Computed values

We ran r2SCAN with HSE06 band edges on the Al_Cu defect in Al2CuAgO4 (space group P-6m2) (remark: further charges may be stable) and found that its unpaired electron number in the q = +2 state is 0.00, its unpaired electron number in the q = +1 state is 1 and its unpaired electron number in the q = 0 state is 0.00.
We ran r2SCAN+rVV10 on Ni4HfLi (space group F-43m) and found that its magnetic moment is 0.00 μB per atom.
We ran r²SCAN on Zr2GaSbO8 (space group Immm) and found that its mass per unit volume is 5.85 g/cc, its signed distance to the hull of all other phases (positive above) is 59 meV atom⁻¹ and its E_coh per atom is 6.00 eV per atom.
We ran PET-OMAD-S (machine-learned potential) on Ga3NSb2 (space group I-4m2) (on the lattice of In3NSb2) (remark: without LO-TO splitting) and found that its highest-frequency Γ mode without LO–TO splitting is 319 cm⁻¹.